Simulation summary

Y₆SnAs₃S₂ (space group C2/m)
functional: r2SCAN meta-GGA
second-order elastic constant C44: 77.0 GPa
second-order elastic constant C55: 46.1 GPa
second-order elastic constant C66: 41.0 GPa
second-order elastic constant C15: 17.9 GPa
second-order elastic constant C25: -9.2 GPa
second-order elastic constant C35: -6.0 GPa

monoclinic AlNbO₄, conduction electrons
functional: HSE06 with spin–orbit coupling
thermopower S with 1e+18 carriers/cm³ at 300 K: -617 μV K⁻¹
thermopower S with 1e+19 carriers/cm³ at 300 K: -419 μV K⁻¹
thermopower S with 1e+20 carriers/cm³ at 300 K: -225 μV K⁻¹
thermopower S with 1e+21 carriers/cm³ at 300 K: -69 μV K⁻¹

Hf₆PdAs₂ (space group P31m), substitutional Y impurity at the Hf site (Y_Hf) (4-fold site), 1 in 18
functional: rev-vdW-DF2
density of states N(E) averaged over approximately EF ± 0.4 eV: 0.636 states/eV per atom

Sr₂Ru₂Ge₂C (space group C2/m)
functional: r2SCAN meta-GGA
real part of the dielectric constant at a wavelength of 633 nm: 4.3
imaginary part of the relative permittivity at 633 nm: 14

orthorhombic CuMgVO4 (space group Cmcm), substitutional Pr on the Cu site
functional: r2SCAN with HSE06 band edges
remark: further charges may be stable
E_ZPL (electron capture, initial charge +2): 1.40 eV

Ca2Co3Cd (space group R-3m), spins up-up-down
functional: LDA (VWN)
density of states N(E) averaged over approximately EF ± 0.2 eV: 1.457 states/eV per atom
spin polarisation near the Fermi level: 3.91 %
maximum local spin moment: 0.751 Bohr magnetons
ΔE with respect to the parallel-spin start: 103.2 meV per Co atom

SrNp₂N₄ (space group Cmcm)
functional: r2SCAN meta-GGA
volume: 15.4 Å3/atom

Y₈CP₃S₄ (space group R-3m)
functional: r2SCAN meta-GGA
Im ε_inter at ħω = 3 eV: 4.9
Im ε_inter at ħω = 5 eV: 6.6

Mg₂Zn₃O₅ (space group R3m)
functional: HSE06 hybrid DFT
computed bandgap: 3.07 eV
lab value: Zn0.6Mg0.4O (alloy, wurtzite, P63mc): optical gap 4.35 eV (film, 298 K, direct-gap plot, excitonic edge, barrier layer, optical transmittance)

CoCd₄Po₅ (space group I-4)
functional: r2SCAN+rVV10
volume: 35.7 Å3/atom

Ge3Si11 (space group R3m), +0.8% uniaxial strain along [1-100]
functional: PET-OMat-S (machine-learned potential)
E_strained − E_unstrained: 0.600 meV/atom
axial stress under uniaxial loading (tensile positive): 1.161 GPa

Mg(BF₄)₂ (space group C2/m)
functional: r2SCAN with spin–orbit coupling
hole-band spin splitting: 0.00 meV
k-linear spin-splitting coefficient of the valence band: 0.00 eV Å
spin splitting of the conduction band: 0.00 meV
SOC-induced spin-splitting parameter α (conduction band): 0.00 eV Å

Ba₃Sc₂O₆ (space group I4/mmm)
functional: r2SCAN meta-GGA
K/G: 2.10
longitudinal sound velocity: 5.56 km s⁻¹
speed of sound (transverse waves): 3.00 km s⁻¹
average elastic wave velocity vm: 3.35 km s⁻¹
Debye temperature (ΘD): 390 K
minimum lattice contribution to the thermal conductivity: 0.98 W/mK

Cu₂SnTe₃ (space group P2₁/m), on the lattice of Cu2TiTe3
functional: HSE06+D3(BJ)
density of states N(E) averaged over approximately EF ± 0.4 eV: 0.345 states/eV per atom

Rb₄PdAs₂S₈ (space group P-1)
functional: r2SCAN+rVV10
∂Eg/∂p: -14.2 meV/GPa
computed change in band gap per unit volumetric strain: 0.21 eV
computed aV (lowest direct gap): -0.58 eV
bulk modulus B: 14.7 GPa

CaFeNb₂N₄ (space group Cmcm)
functional: r2SCAN meta-GGA
largest local spin moment inside an integration sphere: 2.22 Bohr magnetons

Sr₆PdBi₂ (space group P-62m)
functional: r2SCAN+rVV10
N(EF): 0.40 per eV per atom

Mg₅VRh₆ (space group Cmmm)
functional: r2SCAN meta-GGA
phonon contribution to the resistivity at T = 300 K along the best-conducting axis: 9.66 μΩ-cm

Mg₂PoSe (space group I-42d)
functional: r2SCAN+rVV10
energy separation between the two highest valence bands: 0.12 eV

SrPt7(SO4)8 (space group P-1)
functional: HSE06 hybrid DFT
total magnetic moment per atom: 0.00 μ_B/atom

CaSn(SO₄)₃ (space group R3c)
functional: r2SCAN shifted to the HSE06 gap
direct absorption onset at α = 1 μm⁻¹: 5.39 eV
computed excess of the optical onset over the energy gap: 0.70 eV
direct absorption onset at α = 10 μm⁻¹: 7.56 eV
absorption coefficient at 589 nm from direct transitions: 0.00 per μm
photovoltaic efficiency limit of a 0.5 μm film from direct optical transitions: 0.0 %

Ni₅CuAl₄ (space group P4/mmm), (110) surface plane, 8.1 Å film
functional: optPBE-vdW
remark: doubtful: it includes the strain energy of another functional's geometry
surface energy: 1.60 J/m2

CrCl₂ (space group Pnnm)
functional: revPBE
remark: it relaxed far from the starting structure
m_spin(Cr): 3.33 Bohr magnetons
lab value: ordered moment 3.68 μB (for Cr, 4.2 K)

Tl3BO3 (space group P63/m)
functional: r2SCAN meta-GGA
rms atomic displacement of thallium per Cartesian direction at 0 K: 0.042 angstrom
rms atomic displacement of boron per Cartesian direction at 0 K: 0.058 angstrom
rms atomic displacement of oxygen per Cartesian direction at 0 K: 0.070 angstrom